Computed values

r²SCAN+U predicts that Fe3BO6 [Pnma] has a maximum altermagnetic splitting ΔE_max of 0.19 eV, an average altermagnetic spin splitting of 0.027 eV and an altermagnetic (AM) stabilisation energy ΔE = min(E_non-AM) − min(EAM) of 5.1 meV per magnetic atom.